First-principles data

MnFe2 (space group Immm, No. 71) by r2SCAN meta-GGA => magnetic moment 0.0 μB per atom
La2CuPdO6 (space group P21/c) by r²SCAN+U => formation enthalpy -2.3 eV atom⁻¹
CuMnPdO4 (space group Imma) by r²SCAN+U => band gap pressure coefficient 0.2 meV/GPa, calculated derivative of the band gap with respect to ln V -0.03 eV, calculated a_V (lowest direct gap) -0.01 eV, d ln M/d ln V 0.26, incompressibility K 164 GPa
Cu2AlSeS2 (space group Cc, No. 9) by r2SCAN meta-GGA => occupation n_3d per Cu atom 9.6, normalized first moment of the occupied Cu 3d projected density of states about E_F -2.11 eV, occupation n_3p per Al atom 1.7, occupation n_4p per Se atom 4.7, normalized first moment of the occupied Se 4p projected density of states about E_F -3.34 eV, occupation n_3p per S atom 4.9